Computed values

compound, space group, method, avg. NN distance at the Ca site (11 neighbors) [Å]
Ca2GeSe4, P21/m, hybrid DFT (HSE06), 3.380